* cubic perovskite CsMgF3: G0W0 with the Bethe-Salpeter equation (from r2SCAN) computed optical bandgap at the G0W0/BSE level 10.41 eV, lowest direct exciton energy (G0W0+BSE) 10.41 eV, computed excitonic binding energy entering the optical bandgap 1.03 eV